Simulation summary

Compound  Symmetry  Method  Result
Pd<sub>3</sub>Au<sub>2</sub>Ga<sub>2</sub>  No. 12  r²SCAN  Pd–Ga nearest-neighbor distance 2.50 Å; Au–Ga nearest-neighbor distance 2.67 Å
CaLa2Ag  Immm  r²SCAN  La–Ag nearest-neighbor distance 3.20 Å; Ca–Ag nearest-neighbor distance 3.32 Å